Task: estimate the GGA-PBE result for CsPa2As3 in P-3m1, No. 164.
Answer: conventional cell volume (6 atoms) 180.1 Å³

Task: estimate the HISS result for Lu2AgC in R-3m, No. 166.
Answer: volume of the conventional unit cell (hexagonal axes) 238.0 Å³, number of atoms in the cell 12 and volume per atom 19.84 Å³

Q: What does GGA-PBEsol give for CaPtP in P-6m2, No. 187?
A: The conventional cell volume is 58.37 Å³ and the number of atoms in the cell is 3.

Q: What does HSE give for Hf2SnO6 in P4_2/mnm, No. 136?
A: The conventional cell volume (Z = 2) is 223.6 Å³ and the volume per atom is 12.42 Å³.

Q: What does r2SCAN+rVV10 give for GdRhTe in Pnma, No. 62?
A: The cell volume V (Z = 4) is 257.6 Å³ and the volume per atom is 21.47 Å³.

Q: What does optB86b-vdW give for In6S7 in P21/m?
A: The volume of the unit cell is 601.9 Å³, the number of formula units Z is 2 and the volume per atom is 23.15 Å³.

Task: estimate the GGA-PBEsol result for VNbO4 in P2/c, No. 13.
Answer: volume of the conventional unit cell 127.5 Å³, number of formula units Z 2 and volume per atom 10.62 Å³

Q: What does MACE-MPA-0 (machine-learned potential) give for GaScAl2O6 in Imm2, No. 44?
A: The cell volume is 192.0 Å³ and the number of atoms in the cell is 20.